DFT results

According to PET-OMAD-S (machine-learned potential), the (11-20) surface of CsCdBiBr6 in P312 (10.9 Å film) has a γ_surf of 0.14 J/m².